[r2SCAN+U] CuMnVO₄ [Cmcm, no. 63]: net moment = 0.00 μB per atom
[r2SCAN+rVV10] KLiUSe3 [P21/m]: plasma frequency = 0.60 eV, rms Fermi velocity = 0.80 ×10⁵ m/s, resistivity times mean free path = 172 ×10⁻¹⁶ Ω m², lowest plasma frequency = 0.06 eV, highest plasma frequency = 0.98 eV, resistivity times mean free path along best axis = 86.5 ×10⁻¹⁶ Ω m²
[r2SCAN+rVV10 shifted to the HSE06 gap] K₂ThP₂ [P-3m1, no. 164]: refractive index at long wavelengths = 2.81, electronic permittivity = 7.91, refractive index at 589 nm = 3.94, birefringence at long wavelengths = 0.253, birefringence at 589 nm = 0.852, onset of direct absorption at 1 per μm = 1.93 eV
[r2SCAN with HSE06 band edges] ScIn(BO₃)₂ [R-3, no. 148], Mg incorporated on the In sublattice (MgIn), in the growth that favours it most (remark: further charges may be stable): formation energy with Fermi level at valence band top (charge 0) = 1.60 eV, formation energy with Fermi level at valence band top (charge -1) = 2.79 eV
[r2SCAN] Ca₂Ir₂ZnSn₃ [Cm, no. 8]: absorption of a small sphere in water (400 to 700 nm) = 19 μm²/μm³, absorption of a small sphere in water (700 to 1350 nm) = 6.6 μm²/μm³
[PBEsol] Cs₂AgAuTe₂ [P-6m2, no. 187], (11-20) face, 4.7 Å film: surface electron affinity = 1.90 eV
[r2SCAN] Mg2Ag3Ga8 [C2/m]: reflectance (450 nm) = 74 %, reflectance (550 nm) = 74 %, reflectance (633 nm) = 73 %, reflectance (650 nm) = 73 %
[r2SCAN+rVV10 shifted to the HSE06 gap] ZnAu₂I₄ [I-42m, no. 121]: theoretical onset above band gap = 0.03 eV, onset of direct absorption at 10 per μm = 3.24 eV, direct absorption at 589 nm = 1.1 per μm, efficiency of an ideal solar cell 0.5 μm thick by direct absorption = 19.7 %
[r2SCAN] YNi₂GaSi [P4/nmm, no. 129]: root mean square Fermi speed = 0.49 ×10⁶ m/s, coupling weighted logarithmic mean phonon energy = 16 meV, coupling weighted root mean square phonon energy = 21 meV, lambda times mean square phonon energy = 190 meV², phonon energy below which half of lambda lies = 16 meV, highest phonon energy = 46 meV
[r2SCAN+rVV10] Tl₂Cu₂GeSe₄ [Ibam, no. 72]: volume = 23.7 Å³ per atom
[r2SCAN] Ba4Sb4Se11 [Pnnm]: r2SCAN gap without the coupling = 1.37 eV
[r2SCAN+rVV10 shifted to the HSE06 gap] C14H8Cl2N4O2 [C2/m]: onset of direct absorption at 1 per μm = 4.88 eV, theoretical onset above band gap = 0.26 eV, onset of direct absorption at 10 per μm = 5.24 eV, direct absorption at 589 nm = 0.00 per μm, efficiency of an ideal solar cell 0.5 μm thick by direct absorption = 0.0 %
[r2SCAN] SrYIn [P4/nmm, no. 129]: plasma frequency = 1.72 eV, rms Fermi velocity = 3.05 ×10⁵ m/s, resistivity times mean free path = 54.6 ×10⁻¹⁶ Ω m², lowest plasma frequency = 1.66 eV, highest plasma frequency = 1.76 eV, resistivity times mean free path along best axis = 48.1 ×10⁻¹⁶ Ω m²
[HSE06] Mg₃HfTi₂Ir₃Ga₃ [Imm2, no. 44]: density = 10.26 g/cm³, mean distance to the nearest neighbour = 2.668 Å, lattice constant a = 4.420 Å, lattice constant b = 13.24 Å, lattice constant c = 6.267 Å, mean distance from Ti to its 8 nearest neighbours = 2.677 Å
[PBEsol] ScTa₂Fe₉ [C2/m, no. 12], Pb incorporated on the Ta sublattice (PbTa), 1 in 6: substitution energy = 2.15 eV
[r2SCAN+rVV10] C₆H₁₀N₄O₄ [P-1, no. 2]: energy above hull = 257 meV/atom, cohesive energy = 4.54 eV/atom, density = 1.64 g/cm³